Simulation summary

CuPt-ordered InP0.5As0.5 (space group R3m, no. 160) was studied in DFT-PBE, where its unit cell volume (hexagonal axes, 12 atoms) equals 340.9 Å³ and its volume per atom equals 28.41 Å³.

C18H17FO4 (space group P-1, no. 2) was studied in r2SCAN+rVV10, where its unit cell volume equals 693.6 Å³ and its number of formula units Z equals 2.

4Hb-TaS2 was studied in rev-vdW-DF2, where its cell volume (Z = 4) equals 228.2 Å³ and its volume per atom equals 19.02 Å³.

Within DFT-r2SCAN, ReRu2Al3Ge2 (space group P4mm, no. 99) is found to have a unit cell volume of 111.1 Å³ and a number of formula units Z of 1.

Within DFT-r2SCAN, Mg2Sc2Cu (space group I4/mmm, no. 139) is found to have a conventional cell volume of 206.6 Å³, a number of atoms in the cell of 10 and a volume per atom of 20.66 Å³.

Within DFT-r2SCAN, TiAu2 (space group I4/mmm, no. 139) is found to have a cell volume (6 atoms) of 101.2 Å³ and a volume per atom of 16.86 Å³.

Within DFT-PBEsol, PtIr2NiGe4 (space group Pm) is found to have a volume of the unit cell of 121.1 Å³ and a number of atoms in the cell of 8.

Within PET-OMat-S (machine-learned potential), CuCr2S4 (space group C2/m, no. 12) (remark: not the ground state) is found to have a volume of the unit cell (14 atoms) of 217.8 Å³.

Within DFT-HSE06, Mg3ZnC4N8 (space group R-3m, no. 166) is found to have a volume of the conventional unit cell (hexagonal axes) of 521.8 Å³, a number of formula units Z of 3 and a volume per atom of 10.87 Å³.

tetragonal Fe2B was studied in DFT-PBE, where its volume of the unit cell (Z = 4) equals 107.9 Å³ and its volume per atom equals 8.988 Å³.

CdZn2Se2Te (space group P3m1, no. 156) was studied in r2SCAN+rVV10, where its cell volume V (6 atoms) equals 157.4 Å³ and its volume per atom equals 26.23 Å³.

Ag3SiCl2F6 (space group C2/m, no. 12) was studied in DFT-r2SCAN, where its unit-cell volume (24 atoms) equals 366.0 Å³.

Within DFT-r2SCAN, Th3MnSi5 (space group P-62c, no. 190) is found to have a unit-cell volume of 371.7 Å³ and a number of formula units Z of 2.

Hf2Pd (space group I4/mmm) was studied in revPBE, where its unit-cell volume (6 atoms) equals 119.8 Å³ and its volume per atom equals 19.96 Å³.

Within DFT-PBEsol, wurtzite GaP is found to have a unit-cell volume of 80.39 Å³, a number of formula units Z of 2 and a volume per atom of 20.10 Å³.

Ba11In6O3 (space group I4/mcm) was studied in DFT-r2SCAN, where its cell volume (80 atoms) equals 2687 Å³.

Ti6CrCo5 (space group Cmmm, no. 65) was studied in DFT-r2SCAN, where its unit cell volume equals 319.2 Å³, its number of atoms in the cell equals 24 and its volume per atom equals 13.30 Å³.

Within DFT-r2SCAN, Sc3CdGa2 (space group P4/mmm) is found to have a conventional cell volume (Z = 1) of 117.9 Å³.

CdHfF6 (space group Fm-3m, no. 225) was studied in DFT-r2SCAN, where its conventional cell volume equals 600.7 Å³ and its number of atoms in the cell equals 32.

Within DFT (LDA), LaNiBN (space group P4/nmm, no. 129) is found to have a unit cell volume (Z = 2) of 99.02 Å³.

Within DFT-r2SCAN, TaFeRu2 (space group Fm-3m, no. 225) is found to have a cell volume (Z = 4) of 232.5 Å³.

Within DFT-PBEsol, BaAu2Sn (space group R-3m, no. 166) is found to have a unit-cell volume (hexagonal axes) of 323.4 Å³ and a number of atoms in the cell of 12.

Ti3Ta2NbW3Al3 (space group Imm2, no. 44) was studied in SevenNet-0 (machine-learned potential), where its unit cell volume (Z = 2) equals 396.0 Å³.

Within HSEsol, orthorhombic MgSnN2 is found to have a cell volume of 217.6 Å³, a number of atoms in the cell of 16 and a volume per atom of 13.60 Å³.